Simulation summary

MoW2Co [Ama2, #40]
functional: EAM (force field)
K0: 272 GPa